Simulation summary

With r2SCAN meta-GGA, we obtain for Sc4Hf5ZrCo4 (P1) a cell volume V of 268.1 Å³ and a number of formula units Z of 1.
With MS-B86bl, we obtain for epsilon-FeSi (P213) a cell volume V of 86.03 Å³ and a number of atoms in the cell of 8.
With DFT-LDA, we obtain for tetragonal CrCo2S4 (P-42m, tetragonal) (remark: doubtful: it relaxed to a cell whose proportions differ from the given one's by over 8%) a cell volume V (Z = 1) of 119.1 Å³.
With r2SCAN meta-GGA, we obtain for Al5InN5As (Cm) a cell volume V of 304.0 Å³ and a number of atoms in the cell of 24.